Computed values

Co4Rh5Zn in P4/mmm; PBEsol+DMFT; electronic heat capacity coefficient γ: 146.8 mJ/(mol K²)
PdPtGe in I-4m2, (100) surface, 4.0 Å film; PBEsol+DMFT; electronic heat capacity coefficient γ: 3.810 mJ/(mol K²)
WRu4Co3 in Cmm2, under 1.5 GPa; PBEsol+DMFT; electronic heat capacity coefficient γ: 33.760 mJ/(mol K²)
HfTi3MoS10 in P3m1, on the lattice of HfTi3MoSe10; PBEsol+DMFT; electronic heat capacity coefficient γ: 8.16 mJ/(mol K²)